DFT results

Compound	Symmetry	Case	Method	Remark	Result	experiment
Ti2NiP2	P21/m	-	DFT (PBEsol)	-	mass per unit volume 5.30 g/cc; total DOS at the Fermi energy 0.36 per eV per atom	-
L10 CoPd	-	-	AM05+SOC	-	net magnetization 1.13 μB per atom	CoPd (Fm-3m): saturation moment per atom = 1.16 μB (extrapolated to 0 K and infinite field, magnetic induction)
MnBr3	R3	-	r²SCAN+U+rVV10	-	mass per unit volume 4.46 g/cc; formation energy ΔE_cp relative to the most competing phases 81 meV/atom	-
TiCrC2	R-3m	substitutional molybdenum impurity at the chromium site, 1 out of 7	rev-vdW-DF2	doubtful: it includes the strain energy of another functional's geometry	energy of substitution -0.20 eV	-
Hf2TiSb	I-42m	-	DFT (r2SCAN)	-	signed spin polarisation of the current (majority +, minority −) 0.0 %; lowest intraband plasma frequency over all polarization directions 1.40 eV; highest Drude plasma frequency along any direction 1.63 eV; product of bulk resistivity and electron mean free path 38.6 10⁻¹⁶ Ω m²; ρλ figure of merit along the optimum axis 32.7 10⁻¹⁶ Ω m²; product of bulk resistivity and mean free path along the least favourable axis 42.4 10⁻¹⁶ Ω m²	-
Na2ThTi3O9	P-3c1	-	DFT (r2SCAN)	without LO-TO splitting	highest phonon wavenumber at q = 0 (without LO–TO splitting) 845 1/cm	-
PbHfO2S	P4/mmm	at 3 gigapascals	HSE06@PBE	-	theoretical VBM–CBM gap 2.04 eV	-
Ni4P	P-421c	-	DFT (r2SCAN)	-	square root of the Fermi-surface average of v_F² 2.08 10⁵ m/s	-
niobium disulphide (NbS2)	-	2D sheet, 180°-twisted bilayer with S in the hollow position	PBE+D3(BJ)	-	N(E) within ~0.2 eV of E_F 0.831 states/eV per atom; bilayer binding energy 0.565 J/m²	-
CsBeH3	Pnma	-	hybrid DFT (HSE06)	-	theoretical direct gap E_g^dir 5.29 eV	-
hexagonal diamond Si	P63/mmc	-	DFT-LDA	-	lowest optical-branch frequency at the BZ center (negative for an imaginary mode) 99.34 1/cm	-
Re3MnRu	C2/m	-	DFT (r2SCAN)	-	energy gain of the FM state over the most stable alternative spin configuration -165 meV per magnetic atom	-
Ti2NH2	P-3m1	-	linear response in PBEsol	-	electron-phonon coupling strength 0.39	-
Ge5Si	Imm2	biaxial ε_∥ = +0.5%, (001) plane	GFN1-xTB (tight binding)	-	theoretical VBM–CBM gap 0.24 eV	-
HfNbC2	P4/mmm	-	DFT (r2SCAN)	-	Debye temperature derived from elastic moduli 644.4 K	-
Cs2ScInBr6	Fm-3m	-	r²SCAN+rVV10	-	mass per unit volume 4.04 g/cc; cohesive energy per atom 3.51 eV/atom	-